First-principles data

At the DFT-PBEsol level, HfGeN2O in I4mm shows a cell volume (10 atoms) of 152.2 Å³. According to PET-MAD-S 1.6 (machine-learned potential), NaSnF2Br in P21/m has a cell volume of 207.1 Å³ and a number of atoms in the cell of 10. According to r2SCAN+U+rVV10, CsNaV2Cl8 in R-3 has a cell volume (hexagonal axes) of 1010 Å³ and a number of formula units Z of 3. According to DFT-r2SCAN, Ca8CuNi3 in Pm has a cell volume (12 atoms) of 352.7 Å³. At the r2SCAN+rVV10 level, La3Sb2Se in Fddd shows a cell volume of 3125 Å³, a number of formula units Z of 16 and a volume per atom of 32.55 Å³. According to MACE-MPA-0 (machine-learned potential), FePtAgCu in I-4m2 has a cell volume (Z = 2) of 115.4 Å³. According to r2SCAN+U, Cu2CrF6 in Pnnm has a cell volume (18 atoms) of 228.4 Å³. At the DFT-r2SCAN level, Sr2ZrTiO6 in P4/mmm shows a cell volume of 132.0 Å³, a number of formula units Z of 1 and a volume per atom of 13.20 Å³. At the DFT-HSE06 level, Hg2GeSiP4 in I-4 shows a cell volume of 347.7 Å³ and a number of formula units Z of 2. At the r2SCAN+rVV10 level, Na2MgSnTe4 in I-42m shows a cell volume (Z = 2) of 489.4 Å³. According to DFT-PBEsol, GeHfCSn in P3m1 has a cell volume (4 atoms) of 76.84 Å³. According to PET-OMat-S+D3(BJ) (machine-learned potential), NaMg4LaP4 in P2/m has a cell volume (Z = 1) of 215.0 Å³ and a volume per atom of 21.50 Å³. At the DFT-PBEsol level, Co4Ga in I4/m shows a cell volume (10 atoms) of 108.2 Å³. At the DFT-r2SCAN level, RbAlS2 in Ama2 shows a cell volume (16 atoms) of 508.1 Å³. At the PBE+U level, Cu2ScGaO4 in P-3m1 shows a cell volume (8 atoms) of 98.48 Å³ and a volume per atom of 12.31 Å³. According to PBE+U, CdV3O7 in R-3 has a cell volume (hexagonal axes) of 871.2 Å³ and a number of formula units Z of 6. At the DFT-PBEsol level, L12 Pt3Ge in Pm-3m shows a cell volume (4 atoms) of 60.00 Å³. According to DFT (LDA), BaSrPb2O6 in Imm2 has a cell volume of 296.6 Å³, a number of formula units Z of 2 and a volume per atom of 14.83 Å³. At the r2SCAN+U+rVV10 level, KPbCo2Br8 in R-3 shows a cell volume (hexagonal axes) of 1125 Å³ and a number of formula units Z of 3. According to DFT-r2SCAN, RuCo5Ni in R3m has a cell volume (hexagonal axes) of 238.6 Å³, a number of atoms in the cell of 21 and a volume per atom of 11.36 Å³. According to Stillinger-Weber (force field), Cd4ZnHgTe6 in P1 has a cell volume (12 atoms) of 395.3 Å³ and a volume per atom of 32.94 Å³. According to PBE0, InGa3P4 in Pm has a cell volume of 172.8 Å³ and a number of formula units Z of 1. At the DFT-r2SCAN level, Cd3Mg2Te5 in R3m shows a cell volume (hexagonal axes) of 1039 Å³ and a number of formula units Z of 3. According to r2SCAN+D3(BJ)-ATM, Hf2SnS4Se2 in P-3m1 has a cell volume of 215.4 Å³ and a number of atoms in the cell of 9. According to PET-OMAD-S (machine-learned potential), HfW2TiO8 in Cmm2 has a cell volume (24 atoms) of 271.7 Å³. At the r2SCAN+D3(BJ) level, K2RhO2F in P-3m1 shows a cell volume (Z = 1) of 82.22 Å³. According to DFT (LDA), Ag2TeI6 in R-3 has a cell volume (hexagonal axes, 27 atoms) of 875.1 Å³. According to optB88-vdW, MgPbF6 in Fm-3m has a cell volume (32 atoms) of 554.3 Å³. At the DFT-r2SCAN level, KLiTiCrSe4 in P2/m shows a cell volume (8 atoms) of 174.7 Å³. According to DFT-r2SCAN, Y5Ta2N5 in I4/mmm has a cell volume of 372.0 Å³ and a number of atoms in the cell of 24. According to DFT-r2SCAN, Zn4Se3S in P-43m has a cell volume of 175.4 Å³ and a number of formula units Z of 1. According to PET-MAD-S 1.6 (machine-learned potential), Ag2YTe2F in Cmmm has a cell volume of 315.0 Å³ and a number of atoms in the cell of 12.